When SmZn$_3$ (Pnma) is calculated with r2SCAN, the unit cell volume (16 atoms) is 299.2 Å³ and the volume per atom is 18.70 Å³. We ran r²SCAN+rVV10 on Ta$_2$SnTe$_6$ (C2/m) and found that its unit cell volume (Z = 2) is 525.5 Å³.